First-principles data

Within r2SCAN+U, Rb<sub>2</sub>AgCeF<sub>6</sub> [P2<sub>1</sub>/c] is found to have a unit cell volume (Z = 2) of 392.4 Å³.

Pu<sub>2</sub>Mo<sub>2</sub>C<sub>3</sub> [C2/m] was studied in DFT-r2SCAN, where its volume of the conventional unit cell equals 207.9 Å³, its number of formula units Z equals 2 and its volume per atom equals 14.85 Å³.

Within DFT-PBEsol, YSnF [P4/nmm] is found to have a volume of the conventional unit cell of 128.2 Å³, a number of formula units Z of 2 and a volume per atom of 21.37 Å³.

Cr<sub>2</sub>RuSb<sub>6</sub> [P2<sub>1</sub>/c] was studied in r2SCAN+rVV10, where its unit cell volume (Z = 8) equals 1608 Å³.